Computed values

## Pt₂Er (No. 227)
PET-OMat (a learned potential that was trained on PBE), at its own relaxed structure and not DFT's results
cell volume (24 atoms): 447.8 Å³

## CoCu₁₆Sr₇O₂₄ (No. 1)
r2SCAN+U results
cell volume V: 624.0 Å³
number of atoms in the cell: 48
volume per atom: 13.00 Å³

## CuMgO₂ (No. 141)
DFT-LDA results
conventional cell volume: 144.9 Å³
number of formula units Z: 4
volume per atom: 9.058 Å³

## PbAlO₅As (No. 15)
r²SCAN results
unit cell volume: 396.2 Å³
number of atoms in the cell: 32
volume per atom: 12.38 Å³

## D022 Ni₃V (No. 139)
PET-OMat (a learned potential that was trained on PBE), at its own relaxed structure and not DFT's results
cell volume V: 89.36 Å³
number of atoms in the cell: 8

## Mg2Au (P4/nmm)
r²SCAN results
unit cell volume: 118.5 Å³
number of formula units Z: 2

## pyrite-type osmium ditelluride
LAK results
unit cell volume (12 atoms): 277.2 Å³

## B2 ruthenium monosilicide
r2SCAN-L results
conventional cell volume (Z = 1): 25.14 Å³
volume per atom: 12.57 Å³

## L21-AlTiNi₂
HSEsol results
conventional cell volume: 194.6 Å³
number of formula units Z: 4

## Zr3TiC2In2 (P3m1)
HISS+SOC results
unit-cell volume: 138.1 Å³
number of atoms in the cell: 8

## Cr₂BiI₃ (No. 12)
r2SCAN+rVV10 results
volume of the conventional unit cell (24 atoms): 755.3 Å³

## MnCdTe₂ (No. 122)
SevenNet-l3i5 (machine-learned potential) results
remark: not the ground state
conventional cell volume: 547.4 Å³
number of formula units Z: 4

## MoWSe₃Te (No. 156)
HSE06+D3(BJ) results
volume of the unit cell: 238.1 Å³
number of formula units Z: 2

## Fe₈K₂O₁₃ (No. 166)
r2SCAN+U results
cell volume V (hexagonal axes, Z = 6): 1747 Å³

## Cd₃Mg₅Ag₂I₁₈ (No. 1)
r2SCAN+rVV10 results
conventional cell volume (28 atoms): 968.0 Å³

## tetrabromogermane (No. 14)
r2SCAN+D4 results
unit cell volume (Z = 4): 697.0 Å³
volume per atom: 34.85 Å³

## HfNb₂TaC₄ (No. 156)
PET-OMat-S (machine-learned potential) results
cell volume (Z = 1): 110.6 Å³

## K₂SiAsP (No. 46)
GGA-PBEsol results
cell volume V: 554.8 Å³
number of atoms in the cell: 20

## Fe₂Cs₃F₉ (No. 194)
r2SCAN+U results
unit cell volume (Z = 2): 553.6 Å³
volume per atom: 19.77 Å³

## WVZrSi₆ (No. 42)
DFT-LDA results
unit-cell volume (36 atoms): 499.9 Å³
volume per atom: 13.89 Å³

## Sc2B2Bi (P-6m2)
r²SCAN results
unit cell volume (5 atoms): 77.90 Å³

## Ge₄SeS₃ (No. 1)
rev-vdW-DF2 results
conventional cell volume: 385.7 Å³
number of formula units Z: 2

## NbTiHfGe (No. 99)
PET-MAD-S 1.6 (machine-learned potential) results
volume of the unit cell: 71.08 Å³
number of formula units Z: 1

## HgMg₃S₄ (No. 65)
AM05 results
unit cell volume (16 atoms): 299.0 Å³

## Bi₂Y₄S₃ (No. 187)
GGA-PBEsol results
volume of the conventional unit cell (9 atoms): 245.0 Å³

## silver tin diselenide (No. 166)
HSEsol results
conventional cell volume (hexagonal axes): 265.6 Å³
number of atoms in the cell: 12

## CdY₃O (No. 221)
GGA-PBEsol results
unit cell volume (5 atoms): 105.5 Å³
volume per atom: 21.10 Å³

## La7YSe12 (C2)
r²SCAN results
conventional cell volume (40 atoms): 1382 Å³

## In₂Rh (No. 225)
r2SCAN+SOC results
unit cell volume (12 atoms): 252.6 Å³

## Co₂Mn (No. 164)
PET-OMat-S (machine-learned potential) results
volume of the unit cell (Z = 1): 30.67 Å³

## lithium rubidium molybdate (No. 173)
MACE-MPA-0 (machine-learned potential) results
unit cell volume (Z = 2): 268.7 Å³

## InHfRu₂ (No. 123)
r²SCAN results
cell volume (4 atoms): 66.52 Å³